glassy Co–Ta–Zr (71 at.% Co, 20 at.% Ta and 9 at.% Zr) by r2SCAN meta-GGA (remark: a learned potential made the glass) -> mass density 10.86 g cm⁻³, mean coordination number ⟨r⟩ 12.3, average bond length 2.652 angstrom, energy of formation 0.0196 eV atom⁻¹
Na2TeBr6 (space group R-3) by r²SCAN+rVV10 -> energy separation between the two highest valence bands 0.43 eV
alpha-Al2O3 (space group R-3c), Y on Al's site next to a vacancy of Al by HSE06 hybrid DFT (remark: the host may rearrange around Y_Al–v_Al(+3); Y_Al–v_Al can rearrange into a lower defect; shallow levels aren't counted) -> max. stable charge state 3 e
Ba<sub>3</sub>SbBO<sub>3</sub>(10-12) slab (space group P6<sub>3</sub>/mmc, No. 194) by band alignment in G0W0 (on r²SCAN's bands) (remark: about 0.8 eV more on a face of like energy) -> ionisation energy of the most stable surface (G₀W₀) 3.39 eV, surface EA (G0W0) 0.41 eV
SrHf<sub>2</sub>N<sub>3</sub> (space group Immm, No. 71) by r2SCAN meta-GGA -> Hf–N nearest-neighbor distance 2.06 angstrom, Sr–N nearest-neighbor distance 2.84 angstrom
SrCuScSe<sub>2</sub>S (space group Cmcm, No. 63), T/K = 300 by r2SCAN meta-GGA -> phonon frequency below which 50% of the heat is carried for a grain size of 100 nm 65 cm^-1, phonon frequency below which 90% of the heat is carried for a grain size of 100 nm 192 cm^-1
Sr<sub>3</sub>Mn<sub>2</sub>PuO<sub>9</sub> (space group C2/m, No. 12) by r²SCAN+U -> electron effective mass along [10−1] 0.21 m_e, conduction-band effective mass at 18° from [101] 22 m_e, electron mass parallel to the b-axis 43 m_e
AgCr(SO<sub>4</sub>)<sub>2</sub> (space group C2/m, No. 12) by r²SCAN+U -> modulus of elasticity in shear 27.9 GPa, elastic modulus (E) 71.3 GPa, Poisson ratio 0.28, ρ 3.91 g cm⁻³, K 37.1 GPa, universal anisotropy index A^U 3.1